First-principles data

HSE03 gives VCdAg₂Te₄ [No. 121] a magnetic moment of 0.14 μB/atom.